Computed values

At the HISS level, Sr2CuAgZn in Cm shows a unit cell volume of 270.8 Å³ and a number of atoms in the cell of 10.